DFT results

wurtzite BAs (P6_3mc, No. 186) by HSE06 (remark: doubtful: it includes the strain energy of another functional's geometry) => total energy per atom referenced to the zinc-blende (B3) structure 9.86 meV/atom